Q: What does SevenNet-0 (machine-learned potential) give for Co2Ni3Ag (P4/mmm)?
A: The elastic tensor component C44 is 64.65 GPa, the VRH Poisson's ratio is 0.367, the longitudinal acoustic velocity (polycrystalline average) is 5.317 km/s, the transverse elastic wave velocity in the polycrystal is 2.439 km/s and the Debye temperature (elastic) is 355.7 K.

Q: What does r²SCAN give for rhombohedral NaSnS2 (R-3m, rhombohedral)?
A: The ρλ product along the least favorable axis is 40.2 ×10⁻¹⁶ Ω m².

Task: estimate the r2SCAN+rVV10 with HSE06 band edges result for Vac_Cu in hexagonal La3CuGeSe7 (P63, hexagonal) (in the growth that favours it most) (remark: further charges may be stable).
Answer: formation energy (EF = Eg/2) -0.02 eV

Q: What does r2SCAN+rVV10 give for the hexagonal W3MoSe4S4(0001) surface (P-6m2, hexagonal) (Se-terminated, with Mo beneath, from the bulk band edges)?
A: The VBM depth below vacuum is 5.19 eV.

Task: estimate the r²SCAN result for tetragonal Hg-1201 (Ba2CuHgO4) (P4/mmm, tetragonal).
Answer: magnetic moment per atom 0.00 Bohr magnetons per atom

Task: estimate the r2SCAN+rVV10 with HSE06 band edges result for Se_Hg in monoclinic HgCd2Se3 (Cc, monoclinic) (in the growth that favours it most) (remark: further charges may be stable).
Answer: formation energy E_f of the defect with charge +2 for a Fermi level at the top of the valence band 1.02 eV, formation energy E_f of the defect with charge +1 for a Fermi level at the top of the valence band 1.14 eV and formation energy E_f of the defect with charge 0 for a Fermi level at the top of the valence band 1.49 eV

Q: What does r2SCAN+rVV10 give for tetragonal Ba2GeSb4S10 (P42/mbc, tetragonal) (at 300 K)?
A: The ω at 50% κph accumulation (100 nm grains) is 26 cm-1 and the ω at 90% κph accumulation (100 nm grains) is 94 cm-1.

Task: estimate the LDA result for the B8 aluminum monophosphide(11-20) surface (10.7 Å film).
Answer: D(E) averaged from about 0.4 eV below to about 0.4 eV above EF 0.212 states/eV per atom